Simulation summary

CaAgMnCl$_6$ (space group P$\bar{3}$1c) | r²SCAN+U | field gradient Vzz (Ag) -0.87 ×10²¹ V/m² | field gradient's asymmetry (Ag) 0.00 | field gradient Vzz (Ca) 1.04 ×10²¹ V/m² | field gradient's asymmetry (Ca) 0.00 | quadrupole coupling size (Ca) 1.02 MHz | highest NQR line (Ca) 0.219 MHz
Rb$_2$CoF$_6$ (space group Fm$\bar{3}$m) | r²SCAN+U | field gradient Vzz (Rb) 0.33 ×10²¹ V/m² | field gradient's asymmetry (Rb) 0.00 | quadrupole coupling size (Rb) 1.05 MHz | highest NQR line (Rb) 0.525 MHz | field gradient Vzz (Co) 14.7 ×10²¹ V/m² | field gradient's asymmetry (Co) 0.00
LaHf$_2$F$_{11}$ (space group Ibam) | r²SCAN | field gradient Vzz (La) 7.68 ×10²¹ V/m² | field gradient's asymmetry (La) 0.44 | quadrupole coupling size (La) 38.2 MHz | highest NQR line (La) 8.03 MHz | field gradient Vzz (Hf) -14.8 ×10²¹ V/m² | field gradient's asymmetry (Hf) 0.55
CaAcPH$_2$ (space group Cmcm) | r²SCAN | field gradient Vzz (P) 2.30 ×10²¹ V/m² | field gradient's asymmetry (P) 0.68 | field gradient Vzz (H) 0.074 ×10²¹ V/m² | field gradient's asymmetry (H) 0.91 | quadrupole coupling size (H) 0.0051 MHz | highest NQR line (H) 0.005 MHz
Mg2Pd5P (space group Pbam) | r²SCAN | field gradient Vzz (Mg) 0.68 ×10²¹ V/m² | field gradient's asymmetry (Mg) 0.49 | quadrupole coupling size (Mg) 3.25 MHz | highest NQR line (Mg) 0.934 MHz | field gradient Vzz (P) 3.20 ×10²¹ V/m² | field gradient's asymmetry (P) 0.43
Hf$_4$C$_3$N (space group R$\bar{3}$m) | r²SCAN | field gradient Vzz (N) -0.96 ×10²¹ V/m² | field gradient's asymmetry (N) 0.00 | quadrupole coupling size (N) 0.476 MHz | highest NQR line (N) 0.357 MHz
Zr$_6$As$_2$O (space group C2/m) | r²SCAN | field gradient Vzz (As) 5.22 ×10²¹ V/m² | field gradient's asymmetry (As) 0.67 | quadrupole coupling size (As) 39.3 MHz | highest NQR line (As) 21.0 MHz | field gradient Vzz (O) 2.07 ×10²¹ V/m² | field gradient's asymmetry (O) 0.45
Y$_3$CSb (space group P4/mbm) | r²SCAN | field gradient Vzz (C) 0.17 ×10²¹ V/m² | field gradient's asymmetry (C) 0.00 | field gradient Vzz (Sb) 8.69 ×10²¹ V/m² | field gradient's asymmetry (Sb) 0.17 | quadrupole coupling size (Sb) 114 MHz | highest NQR line (Sb) 34.0 MHz